Computed values

| compound | symmetry | theory | total magnetic moment [μB per formula unit] |
|---|---|---|---|
| O14 P4 Sr1 V2 | P-1 | r²SCAN+U | 4.00 |